Computed values

Within DFT (r2SCAN), MnNi3Ga (C2/c) is found to have an energy above hull of 51 meV/atom, a cohesive energy of 4.28 eV/atom, a states at Fermi level of 0.53 per eV per atom, an unenhanced Sommerfeld coefficient of 6.20 mJ/(mol K²) and a density of 8.61 g/cm³.